crystal  symmetry  system  functional  remark  surface energy [J/m^2]
tetragonal Ta5Mo3(110) surface  P4/mmm  9.1 Å film  PBEsol  -  2.84
TlSn4Se8  R-3m  (10-17) surface  r2SCAN+rVV10  -  0.29
orthorhombic GaO (gallium monoxide)  Pbca  (012) slab  r2SCAN  -  1.23
MgAlCrO4 spinel(110) surface  Imma  terminated by a half layer of Mg over AlCrO4  r2SCAN+U  -  1.65
double perovskite Ba2MgMoO6(110) surface  -  -  r2SCAN  -  1.10
hexagonal Sc2SiBSe(11-24) surface  P63/mmc  -  r2SCAN  -  1.26
trigonal CdZnSeS(11-20) surface  P3m1  terminated by CdZnSeS over CdZnSeS  r2SCAN  -  0.38
monoclinic PbVO3(OH)  Pc  (011) slab  r2SCAN+rVV10  -  0.46
monoclinic Na3HoCl6(001) surface  P21/c  terminated by NaCl over Cl  r2SCAN+rVV10  -  0.32
ScCo3Si2  P6/mmm  (11-21) surface, ending in half a plane of Co over ScCo2Si2  r2SCAN  -  2.28
tetragonal Hf2Zn(100) surface  I4/mmm  11.2 Å film  LDA  doubtful: it includes the strain energy of another functional's geometry  2.18
tetragonal Li8Ca(101) surface  I4/mmm  -  r2SCAN  -  0.47